Calculated properties

## Sn$_4$Sb$_2$AsSe [Fmm2, No. 42]
r²SCAN+rVV10 results
atomic volume: 27.2 Å³/atom

## NpPb$_3$Na$_2$S$_6$ [C2/m, No. 12]
r²SCAN+rVV10 results
net magnetic moment μ: 0.00 μB per atom

## C13H16O [Cc]
r²SCAN+rVV10 shifted to the HSE06 gap results
lowest photon energy with direct absorption coefficient α$_{dir}$ ≥ 1 μm⁻¹: 5.26 eV
calculated energy difference ΔE (absorption onset minus band gap): 0.24 eV
lowest photon energy with direct absorption coefficient α$_{dir}$ ≥ 10 μm⁻¹: 5.31 eV
α$_{dir}$(589 nm): 0.00 per μm
η$_{max}$ of an ideal 0.5 μm thick solar cell (direct transitions only): 0.0 %

## GaInB$_2$As$_4$ [P1, No. 1], (010) face, d$_{slab}$ = 3.7 Å
HSE results
average nearest-neighbour interatomic distance: 2.124 Å
film thickness t from the outermost nuclear positions: 2.994 Å
shortest interatomic distance: 1.976 Å

## C$_{18}$H$_{16}$O$_3$ [P2$_1$, No. 4]
r²SCAN+rVV10 results
mean Bader effective charge Q$_B$ of C: 0.11 e
mean Bader effective charge Q$_B$ of H: 0.10 e
mean Bader effective charge Q$_B$ of O: -1.20 e

## InMg$_7$ [I4/mmm, No. 139], (114) face, top layer InMg7, then InMg7
r²SCAN results
surface formation energy: 0.58 J/m²

## Ag$_3$ScMg$_4$ [Im$\bar{3}$m, No. 229]
HSE results
calculated band gap: 0.00 eV

## orthorhombic LaRh(001)/β-Zr$_2$N$_2$S(0001) interface
r²SCAN+rVV10 results
remark: this method failed a lab check: work of separation
work of separation W$_{sep}$: 1.74 J/m²

## Pd7AgAs2 [I4/mmm]
r²SCAN results
volume-normalised absorption cross-section of a small spherical particle in water over 400–700 nm: 19 μm²/μm³
volume-normalised absorption cross-section of a small spherical particle in water over 700–1350 nm: 5.8 μm²/μm³

## LiAl(PO4)(OH) [P-1], at 300 K
r²SCAN results
median heat-carrier MFP: 36 nm
median group velocity v$_g$ of the heat carriers: 4.7 km/s
median lifetime of the phonons responsible for heat conduction: 7.4 ps

## RhOsSc$_2$ [Fm$\bar{3}$m, No. 225]
r²SCAN results
shortest Sc–Os bond length: 2.77 Å
shortest Sc–Rh bond length: 2.77 Å

## Nb7VC8 [Fm-3m]
r²SCAN results
shear modulus G: 211 GPa
tensile modulus: 512 GPa